DFT results

AgCoCuW (F-43m) by GGA-PBEsol (remark: doubtful; another spin order may be lower) => net magnetic moment per f.u. 0.81 μ_B
Ge2InLa2Pt2Sb (Immm) by r²SCAN => net magnetic moment per f.u. 0.00 μ_B
B5C2 (C2) by r2SCAN+rVV10 => net magnetic moment per f.u. 0.00 μ_B
FeLa2O6Si (P-1) by PW91 (remark: not the ground state) => net magnetic moment per f.u. 4.0 μ_B